Computed values

Q: What does r²SCAN give for the Mg-Cu-In compound Mg2CuIn (space group I4/mmm)?
A: The perceptual lightness L* is 91, the CIELAB a* is -2, the CIELAB b* (+ yellow, − blue) is 1 and the chroma C* is 3.

Q: What does r²SCAN give for the Mg-Pt-Au compound Mg2PtAu4 (space group I4/mmm)?
A: The perceptual lightness L* is 83, the CIELAB a* is 0.00, the CIELAB b* (+ yellow, − blue) is 8 and the chroma C* is 8.

Q: What does r2SCAN+rVV10 give for Li3Ba2HgSb4 (lithium barium mercury antimonide) (space group P-4m2)?
A: The perceptual lightness L* is 66, the CIELAB a* is 1, the CIELAB b* (+ yellow, − blue) is -9 and the chroma C* is 10.

Q: What does r²SCAN give for Ta4WC5 (tantalum tungsten carbide) (space group R-3m)?
A: The perceptual lightness L* is 83, the CIELAB a* is -2, the CIELAB b* (+ yellow, − blue) is 23 and the chroma C* is 23.

Q: What does r²SCAN give for La3AuAl3Ge2 (lanthanum gold aluminum germanide) (space group P-62m)?
A: The perceptual lightness L* is 79, the CIELAB a* is -1, the CIELAB b* (+ yellow, − blue) is 1 and the chroma C* is 2.

Task: estimate the r²SCAN result for As1 S4 Y5 (space group Immm).
Answer: perceptual lightness L* 73, CIELAB a* 23, CIELAB b* (+ yellow, − blue) 60 and chroma C* 64

Q: What does r²SCAN give for the Pd-Sn-Bi compound Pd6SnBi (space group P4/mmm)?
A: The perceptual lightness L* is 85, the CIELAB a* is 1, the CIELAB b* (+ yellow, − blue) is 1 and the chroma C* is 2.

Q: What does r²SCAN give for IrGe (space group Pnma)?
A: The perceptual lightness L* is 72, the CIELAB a* is 1, the CIELAB b* (+ yellow, − blue) is -1 and the chroma C* is 2.

Task: estimate the r²SCAN result for the Pd-Pt-In compound Pd9PtIn2 (space group P4/mmm).
Answer: perceptual lightness L* 83, CIELAB a* 1, CIELAB b* (+ yellow, − blue) 3 and chroma C* 3

Task: estimate the r²SCAN result for TiV3C2As2 (space group P3m1).
Answer: perceptual lightness L* 78, CIELAB a* -1, CIELAB b* (+ yellow, − blue) 12 and chroma C* 13

Task: estimate the r²SCAN result for the Hf-Rh-Ir compound HfRh2Ir (space group P4/mmm).
Answer: perceptual lightness L* 78, CIELAB a* 13, CIELAB b* (+ yellow, − blue) 4 and chroma C* 14

Q: What does r²SCAN give for the La-Ni-Sn compound LaNiSn (space group P-62m)?
A: The perceptual lightness L* is 77, the CIELAB a* is 1, the CIELAB b* (+ yellow, − blue) is -3 and the chroma C* is 3.

Q: What does r²SCAN give for layered perovskite Na2Eu2Ti3O10?
A: The perceptual lightness L* is 41, the CIELAB a* is 0.00, the CIELAB b* (+ yellow, − blue) is -7 and the chroma C* is 7.

Q: What does r²SCAN give for the Sr-Pt-Al compound Sr2Pt4Al5 (space group Fmmm)?
A: The perceptual lightness L* is 79, the CIELAB a* is 0.00, the CIELAB b* (+ yellow, − blue) is 0.00 and the chroma C* is 0.00.

Q: What does r²SCAN give for La2CoN3 (lanthanum cobalt nitride) (space group Immm)?
A: The perceptual lightness L* is 61, the CIELAB a* is 1, the CIELAB b* (+ yellow, − blue) is 0.00 and the chroma C* is 1.

Q: What does r²SCAN give for the La-Pd-Al compound La2PdAl (space group P4/mmm)?
A: The perceptual lightness L* is 81, the CIELAB a* is 2, the CIELAB b* (+ yellow, − blue) is 5 and the chroma C* is 5.

Task: estimate the r²SCAN result for the Sr-Pd-Sn compound Sr3Pd2Sn4 (space group C2/m).
Answer: perceptual lightness L* 80, CIELAB a* -1, CIELAB b* (+ yellow, − blue) 4 and chroma C* 4

Q: What does r²SCAN give for the La-Ni-Pd compound LaNiPd (space group P-6m2)?
A: The perceptual lightness L* is 79, the CIELAB a* is 1, the CIELAB b* (+ yellow, − blue) is 1 and the chroma C* is 1.

Q: What does r²SCAN give for the Ti-Pd-Au compound Ti2Pd3Au2 (space group C2/m)?
A: The perceptual lightness L* is 78, the CIELAB a* is 0.00, the CIELAB b* (+ yellow, − blue) is 1 and the chroma C* is 1.

Q: What does r²SCAN give for Ti3Mo3Sb2 (titanium molybdenum antimonide) (space group R32)?
A: The perceptual lightness L* is 81, the CIELAB a* is -1, the CIELAB b* (+ yellow, − blue) is 0.00 and the chroma C* is 1.

Q: What does r²SCAN give for Al1 Pd1 Rh2 Zn2 Zr3 (space group Amm2)?
A: The perceptual lightness L* is 80, the CIELAB a* is -3, the CIELAB b* (+ yellow, − blue) is 4 and the chroma C* is 5.

Q: What does r²SCAN give for Sc2Pd8As (scandium palladium arsenide) (space group P4/mmm)?
A: The perceptual lightness L* is 81, the CIELAB a* is 1, the CIELAB b* (+ yellow, − blue) is -1 and the chroma C* is 1.

Q: What does r²SCAN give for Pt6Ga2B (platinum gallium boride) (space group Fm-3m)?
A: The perceptual lightness L* is 83, the CIELAB a* is 0.00, the CIELAB b* (+ yellow, − blue) is 9 and the chroma C* is 9.

Task: estimate the r²SCAN result for YSc4As5 (yttrium scandium arsenide) (space group Immm).
Answer: perceptual lightness L* 70, CIELAB a* 0.00, CIELAB b* (+ yellow, − blue) 1 and chroma C* 1